First-principles data

When PdCo₂Nb₂ (space group P4/mbm) is calculated with r2SCAN + SOC, the orbital contribution to the Co magnetic moment with spins oriented along the a axis is 0.029 μ_B.

We ran r2SCAN meta-GGA on Sn₆V₆Gd (space group P6/mmm) and found that its unsigned quadrupole coupling constant (QCC) of V is 4.85 MHz and its frequency of the uppermost V NQR line is 0.988 MHz.

We ran M05-2X on S substituting for O (site 1 of 3) in Sr2GeO4 (space group Ama2) (1 in 24) (remark: doubtful: the cells may differ in a second way, such as a distortion that only some of them made, so their differences needn't come from the stated change) and found that its computed largest Eg near the Fermi energy is 7.340 eV and its computed E_LUMO − E_HOMO is 7.340 eV.

When SnYLa₂ (space group P4/mmm) is calculated with DFT (PBEsol), the room-temperature resistivity is 77.8 micro-ohm cm.

When P63/mmc Co(0001) on P63mc ZnO(0001)A is calculated with r2SCAN+rVV10, the minimum interfacial distance is 1.91 Å and the interface dipole potential is -0.341 eV.

When Mo₃K₂As₃ (space group P6̄m2) is calculated with r2SCAN+rVV10, the unscreened Drude ħω_p is 1.62 eV, the lowest of the three principal unscreened plasma energies is 0.68 eV, the energy of the lowest plasmon mode is 0.65 eV, the above-plasmon transparency window width is 0.00 eV, the solar absorptivity of the opaque material is 62 % and the light transmittance τv of a 10 nm layer is 25 %.

When SrBi2HfO6 (space group R3) is calculated with DFT (PBEsol), the electron band mass is 0.87 m_0.

When HfLiNaCl₆ (space group P3̄1c) is calculated with r2SCAN+rVV10, the electric field gradient Vzz at Cl is 6.33 ×10²¹ V/m², the η of the EFG at Cl is 0.54, the unsigned quadrupole coupling constant (QCC) of Cl is 12.5 MHz and the frequency of the uppermost Cl NQR line is 6.55 MHz.

When In₂Ag (space group I4₁/amd) is calculated with r2SCAN meta-GGA, the optical absorption per unit volume of a small spherical particle in water between 400 and 700 nm is 8.1 μm²/μm³ and the optical absorption per unit volume of a small spherical particle in water between 700 and 1350 nm is 1.7 μm²/μm³.

When Rh₂LaP₂ (space group P4/nmm) is calculated with r2SCAN meta-GGA, the plasma frequency is 3.24 eV, the RMS Fermi velocity is 3.67 ×10⁵ m/s, the bulk resistivity × electron mean free path is 19.0 ×10⁻¹⁶ Ω m², the lowest Drude plasma frequency is 2.12 eV, the highest plasma frequency ωp in any direction is 3.68 eV and the resistivity–mean free path product along the best axis is 15.2 ×10⁻¹⁶ Ω m².

We ran WC on TaTiGe2Si2 (space group C2) (remark: doubtful: it includes the strain energy of another functional's geometry) and found that its ΔEf is -0.47 eV/atom.

We ran r2SCAN meta-GGA on SrRh2Cu3 (space group Cmcm) and found that its computed bandgap is 0.00 eV.